Simulation summary

compound  space group  system  method  result
trigonal VCa2O3  P-3m1  gap: HSE06, wavelength: 589, thickness: 500  an independent-particle absorption spectrum (r²SCAN+U, shifted to HSE06's gap)  calculated optical absorption edge minus bandgap 0.30 eV; real part of the complex refractive index at 589 nm 2.09; birefringence value (Δn) at λ = 589 nm 0.081
monoclinic PuCuRbTeSe2  P2_1/m  -  r²SCAN+rVV10  N(EF) including spin-orbit coupling 0.53 per eV per atom
hexagonal Ni3Ti  P6_3/mmc  -  r2SCAN  average QTAIM charge of Ti 1.47 e; average QTAIM charge of Ni -0.49 e
CaZn2GaGe  Imm2  -  r2SCAN  unsigned quadrupole coupling constant (QCC) of Ga 17.9 MHz; frequency of the uppermost Ga NQR line 10.2 MHz; Ge-site Vzz 2.72 ×10²¹ V/m²; EFG asymmetry (Ge) 0.15; unsigned quadrupole coupling constant (QCC) of Ge 12.9 MHz; frequency of the uppermost Ge NQR line 2.15 MHz
ordered inverse spinel magnesium orthostannate  P4_122  -  r2SCAN  mean phonon frequency ⟨ω⟩ for Mg atoms 336 cm^-1; mean phonon frequency ⟨ω⟩ for Sn atoms 216 cm^-1; mean phonon frequency ⟨ω⟩ for O atoms 460 cm^-1
monoclinic C6H4ClCu2N5  Cc  -  r²SCAN+rVV10  density of states effective mass for electrons 5.3 m_e; Nc at 300 K 3e+20 cm^-3; energy difference between the first and second conduction bands 0.01 eV; hole effective mass mp* 15 m_e; hole density-of-states effective mass 14 m_e; VB effective density of states at 300 K 1.4e+21 cm^-3
monoclinic K5IO6  C2/m  -  HSE06  calculated minimum vertical gap between the valence and conduction bands 3.61 eV; calculated band gap including spin-orbit coupling 3.55 eV; calculated minimum direct band gap with spin-orbit coupling 3.61 eV
BaSi2  P4332  electrons  HSE06+SOC  peak thermoelectric power factor per relaxation time at 300 K 17 ×10¹⁰ W/(m K² s); peak thermoelectric power factor per relaxation time at 600 K 36 ×10¹⁰ W/(m K² s); peak thermoelectric power factor per relaxation time at 900 K 53 ×10¹⁰ W/(m K² s)
orthorhombic GaZn5Mn2  Pbam  -  r2SCAN  single-crystal elastic constant C11 162 GPa; single-crystal elastic constant C12 45.3 GPa; single-crystal elastic constant C13 59.6 GPa; single-crystal elastic constant C22 192 GPa; single-crystal elastic constant C23 60.0 GPa; single-crystal elastic constant C33 152 GPa
P3_221 SiO2 (01-11) on an I-42d CuAlTe2 (110) substrate  -  -  r²SCAN+rVV10  minimum interfacial distance 1.72 Å
Lu(OH)2Cl  P21/m  -  GW (G0W0 from r²SCAN)  calculated electronic band gap 7.80 eV
CaMn6Ge6  P6/mmm  -  r2SCAN  modulus of rigidity 89.2 GPa; modulus of elasticity in tension 215 GPa; negative ratio of transverse to axial strain 0.21; density ρ 7.01 g/cm³; bulk modulus of elasticity 123 GPa; universal elastic anisotropy (AU) 0.08
orthorhombic Pt6Rh5Mo  Immm  -  r2SCAN  nearest-neighbour bond length d(Rh–Pt) 2.68 Å; nearest-neighbour bond length d(Mo–Rh) 2.69 Å; nearest-neighbour spacing d(Rh–Rh) 2.69 Å; nearest-neighbour spacing d(Pt–Pt) 2.73 Å
monoclinic PuCeSr2O6  P2_1/c  -  r²SCAN+U  E_f -3.44 eV/atom
LaGaSnGe  Pmmm  -  r2SCAN  average QTAIM charge of La 1.33 e; average QTAIM charge of Ga -0.30 e; average QTAIM charge of Sn -0.34 e; average QTAIM charge of Ge -0.70 e
orthorhombic NiFeLa  Imma  -  r2SCAN  cell volume per atom 17.4 Å³/atom